DFT results

When a (100) film of TaRu2Ge (about 8 Å thick (on the ordered crystal's own axes), with Fe for the outermost Ru) is calculated with r2SCAN, the density of states within about 0.2 eV of the Fermi level is 0.610 states/eV per atom, the spin polarisation near the Fermi level is -10.40 % and the largest spin moment on one atom is 2.550 μB. When V₂AlC in R3m is calculated with SCAN, the density of states within about 0.2 eV of the Fermi level is 0.524 states/eV per atom and the mean Fermi velocity is 3.360 10⁵ m/s. When NiSe₂ (001) in I4₁/amd (slab thickness = 9.7 Å) is calculated with r2SCAN, the density of states within about 0.2 eV of the Fermi level is 0.531 states/eV per atom. When PtCu₂In in I4̄m2 is calculated with AM05, the density of states within about 0.2 eV of the Fermi level is 0.330 states/eV per atom and the mean Fermi velocity is 8.605 10⁵ m/s. When MgAgZn₂ in I4/mmm is calculated with PBEsol, the density of states within about 0.2 eV of the Fermi level is 0.252 states/eV per atom, the mean Fermi velocity is 10.45 10⁵ m/s, the shear modulus (Hill average) is 28.16 GPa, the Young's modulus (Hill average) is 75.67 GPa, the elastic constant C11 is 103.0 GPa and the elastic constant C12 is 69.75 GPa. When NiSn in P6₃/mmc (at the lattice parameters of IrSn) is calculated with HSE06, the density of states within about 0.2 eV of the Fermi level is 0.400 states/eV per atom, the spin polarisation near the Fermi level is -19.71 % and the largest spin moment on one atom is 0.253 μB. When the (101) surface of Pd5Ag in P4/mmm (10.7 Å film) is calculated with LDA, the density of states within about 0.2 eV of the Fermi level is 1.776 states/eV per atom. We ran r2SCAN+rVV10 on VFeRhPt in Pmmm (-0.5% uniaxial strain along [001]) (remark: doubtful) and found that its density of states within about 0.2 eV of the Fermi level is 0.499 states/eV per atom, its mean Fermi velocity is 3.970 10⁵ m/s, its spin polarisation near the Fermi level is -74.94 % and its largest spin moment on one atom is 3.137 μB.